First-principles data

Ga4P3As in Cm by GFN1-xTB (tight binding) -> unit cell volume 365.1 Å³, number of atoms in the cell 16
Ca6HfO8 in Fm-3m by MACE-MPA-0 (machine-learned potential) -> unit cell volume 886.8 Å³, number of formula units Z 4, volume per atom 14.78 Å³
wurtzite HgTe by DFT-PBEsol -> unit cell volume 138.5 Å³, number of atoms in the cell 4
C12H12N2Te2 in P-1 by PET-OMAD-S+D3(BJ) (machine-learned potential) -> unit cell volume 295.9 Å³, number of formula units Z 1
PdCo3GeSi in Pmma, orthorhombic by DFT-PBE -> unit cell volume 149.0 Å³, number of formula units Z 2
ideal β-cristobalite GeO2 in Fd-3m by DFT (r2SCAN) -> unit cell volume (24 atoms) 498.6 Å³, volume per atom 20.77 Å³
Hf2SiGeO8 in I-4m2, tetragonal by DFT (r2SCAN) -> unit cell volume 266.6 Å³, number of formula units Z 2
MgScReN4 (magnesium scandium rhenium nitride) in Pnma, orthorhombic by DFT (r2SCAN) -> unit cell volume 355.9 Å³, number of atoms in the cell 28, volume per atom 12.71 Å³
Na4Pm3TbS8 in R-3m by DFT (r2SCAN) -> unit cell volume (hexagonal axes) 1140 Å³, number of atoms in the cell 48, volume per atom 23.76 Å³
Y2AuP2O in C2/m, monoclinic by DFT-PBEsol -> unit cell volume (24 atoms) 431.6 Å³, volume per atom 17.98 Å³
VSnTe4 (vanadium tin telluride) in P3m1, trigonal by PBE+D3(BJ) -> unit cell volume 164.9 Å³, number of formula units Z 1
intermetallic Zr2Ta3Al in Cmmm, orthorhombic by DFT-PBEsol -> unit cell volume (Z = 2) 223.6 Å³, volume per atom 18.63 Å³
B5P3As2 in R3m by DFT-PBEsol -> unit cell volume (hexagonal axes, Z = 3) 371.1 Å³
intermetallic Co4Pd in Immm, orthorhombic by EAM (force field) -> unit cell volume 120.5 Å³, number of atoms in the cell 10
NaSrAs in F-43m by hybrid DFT (HSE06) -> unit cell volume (12 atoms) 373.9 Å³
GeV4Te4S4 in F-43m, cubic by DFT (r2SCAN) -> unit cell volume 1250 Å³, number of atoms in the cell 52
RhPb in P6/mmm by DFT-PBEsol -> unit cell volume 123.5 Å³, number of atoms in the cell 6
full-Heusler Cu2MnIn by revPBE -> unit cell volume 245.9 Å³, number of atoms in the cell 16, volume per atom 15.37 Å³
LiNb2Te4 in P-3m1 by r2SCAN+D4 -> unit cell volume 174.9 Å³, number of atoms in the cell 7, volume per atom 24.98 Å³
Pd2B (palladium boride) in Pnnm, orthorhombic by mBEEF -> unit cell volume (6 atoms) 75.01 Å³
Rb7O2Br3 in I4/mmm, tetragonal by r2SCAN+rVV10 -> unit cell volume 811.7 Å³, number of formula units Z 2
CSiO4 in P-3m1, trigonal by MACE-MPA-0+D3(BJ) (machine-learned potential) -> unit cell volume 164.0 Å³, number of atoms in the cell 12, volume per atom 13.66 Å³
W3S5Te in Cm, monoclinic by HSE06+D3 -> unit cell volume 348.2 Å³, number of atoms in the cell 18, volume per atom 19.34 Å³
intermetallic Y2MnCoPb2 in P-4m2, tetragonal by MACE-MPA-0 (machine-learned potential) -> unit cell volume (Z = 1) 142.7 Å³